Task: estimate the r²SCAN+rVV10 with HSE06 band edges result for a PtSe₂/PtSTe heterobilayer.
Answer: CBO (PtSe₂ − PtSTe) -0.148 eV